{"compound": "rhombohedral AuGaC2O6", "space_group": "No. 148", "method": "PET-OMat-S (machine-learned potential)", "volume of the conventional unit cell (hexagonal axes) [Å³]": 340.8, "number of formula units Z": 3}
{"compound": "W2IrRh", "space_group": "Cmmm", "method": "optB88-vdW", "volume of the unit cell (Z = 2) [Å³]": 120.3}
{"compound": "Fe3NiB2", "space_group": "Fmm2", "method": "r²SCAN", "volume of the unit cell (Z = 4) [Å³]": 216.0}
{"compound": "triclinic Mn3Fe3Ta2O12", "space_group": "No. 1", "method": "r²SCAN", "unit-cell volume (Z = 1) [Å³]": 220.6}